Calculated properties

mBEEF gives ordered Hf0.5Zr1.5SnN (space group P3m1, trigonal) a unit cell volume of 134.5 Å³, a number of atoms in the cell of 8 and a volume per atom of 16.81 Å³.